Within r2SCAN+rVV10, CsKMg2As2 (P4mm) is found to have an electron density of states mass of 0.19 m_e, an effective density of conduction states at 300 K of 2e+18 per cm³, a distance to the next conduction band of 0.29 eV, a hole mass of 0.80 m_e, a hole density of states mass of 2.1 m_e and an effective density of valence states at 300 K of 7.4e+19 per cm³.
tetragonal ZnSnAs2(110) on top of tetragonal InGaAs2(100) [zincblende (110)] was studied in r2SCAN+rVV10 with HSE06 band edges (remark: not checked against measurements), where its valence offset (film less substrate) equals -0.01 eV and its conduction offset (film less substrate) equals 0.07 eV.
Ca3Sc2ZrAs6 (C2/m, monoclinic) was studied in r²SCAN, where its states at the Fermi level equals 0.36 per eV per atom.
the a-In0.6Y0.4O1.5/GaN insulator-semiconductor interface was studied in r2SCAN with hybrid band edges (remark: a learned potential made the glass; this method failed a lab check: barrier for electrons), where its electron barrier equals -0.957 eV.
Ta3NbMn2 (P4/mmm, tetragonal) was studied in r²SCAN (remark: metallic, and in good metals electrons carry most of the heat), where its bulk over shear modulus equals 2.51, its longitudinal sound speed equals 5.08 km/s, its transverse sound speed equals 2.59 km/s, its mean sound speed equals 2.90 km/s, its Debye temperature equals 347 K and its minimum lattice thermal conductivity equals 0.92 W/(m K).
Sr7Sb3O2 (I4/mmm) was studied in r2SCAN+rVV10, where its states at the Fermi level per eV per atom of its element (Sr 4d) equals 0.43, its states at the Fermi level per eV per atom of its element (Sb 5s) equals 0.005, its states at the Fermi level per eV per atom of its element (Sb 5p) equals 0.056 and its states at the Fermi level per eV per atom of its element (O 2p) equals 0.015.
alpha-Bi2SeO5 (Aem2, orthorhombic) (uniaxially strained by +0.8% along [001]) was studied in r2SCAN+D3(BJ), where its energy relative to the unstrained cell equals 0.282 meV/atom and its uniaxial stress, positive in tension equals 0.714 GPa.
Within r²SCAN, Mg2Rh3In2 (R-3m, rhombohedral) is found to have a states at the Fermi level of 0.39 per eV per atom.
Within r2SCAN+rVV10 with HSE06 band edges, Fm-3m VN(100) on P31c Ge3N4(10-10) (remark: this method failed a lab check: a barrier's change between two metals on one substrate) is found to have an electron barrier of 1.62 eV and a hole barrier of 2.21 eV.
Within HSE12, InGa4As4Sb (Cm, monoclinic) is found to have a calculated band gap of 0.97 eV.
Within WC, LaPtAlO6 (P312, trigonal) is found to have a density of states within about 0.2 eV of the Fermi level of 0.890 states/eV per atom.
Within PET-OMat-S (machine-learned potential), LiCdN (R3m, rhombohedral) is found to have a lowest optical phonon at the zone centre (negative if imaginary) of 32.48 cm⁻¹.
Within r2SCAN with HSE06 band edges, an oxygen-site vacancy in Ge(SeO3)2 (Pa-3, cubic) is found to have a transition level above valence band (-1/-2) of 4.76 eV and a transition level below conduction band (-1/-2) of 0.33 eV.
Within r2SCAN with HSE06 band edges, a lead atom occupying a bismuth lattice site in silver bismuth sulfide (AgBiS2) (R-3m, rhombohedral) (under the most favorable growth conditions for the defect) is found to have a formation energy with Fermi level in mid gap of -0.05 eV.
Within HISS+SOC, CdSn2Se2Te (P3m1, trigonal) (-1.5% biaxial strain parallel to (0001)) is found to have a volume of 28.1 Å³ per atom.
Within r2SCAN shifted to the HSE06 gap, barium pyrovanadate (Ba2V2O7) (C2/m, monoclinic) is found to have an onset of direct absorption at 1 per μm of 5.04 eV, a calculated onset above band gap of 0.16 eV, an onset of direct absorption at 10 per μm of 5.12 eV, a direct absorption at 589 nm of 0.00 per μm and an efficiency of an ideal solar cell 0.5 μm thick by direct absorption of 0.0 %.
Pm-3m HfRu(100) on Pnma NiSi(001) was studied in r2SCAN+rVV10, where its work of separation equals 4.61 J/m², its shortest distance across equals 2.31 Å and its contact potential equals -0.64 eV.
Within perturbation theory (r2SCAN), AgGaSnSe4 (I-4, tetragonal) is found to have an electronic permittivity, as AMSET was given it of 7.7.
GaB3Sb2As2 (Cm) (-1% uniaxial strain along [010]) was studied in r²SCAN, where its lattice constant a equals 12.23 Å, its lattice constant b equals 3.645 Å, its lattice constant c equals 6.528 Å, its density equals 5.739 g/cm³, its mean distance to the nearest neighbour equals 2.190 Å and its shortest distance from B to its first shell of neighbours equals 2.103 Å.
Within r²SCAN, Ca2Pd4AgGa3 (P-4m2, tetragonal) is found to have an elastic constant (C11) of 105 GPa, an elastic constant (C12) of 80.7 GPa, an elastic constant (C13) of 89.5 GPa, an elastic constant (C33) of 137 GPa, an elastic constant (C44) of 25.7 GPa and an elastic constant (C66) of 37.8 GPa.
Ba2CoF6 (P-1, triclinic) was studied in r2SCAN+U, where its mean phonon frequency (Ba) equals 103 cm-1, its mean phonon frequency (Co) equals 224 cm-1 and its mean phonon frequency (F) equals 242 cm-1.
Within r²SCAN, double perovskite Ca3OsO6 is found to have a bulk modulus of 131 GPa.
Within r²SCAN, MnCo3Si4 (R3, rhombohedral) is found to have an elastic constant (C15) of 1.7 GPa.
CaAgZn (Ima2) was studied in r²SCAN, where its permittivity at 633 nm (ε1) equals -13 and its permittivity at 633 nm (ε2) equals 15.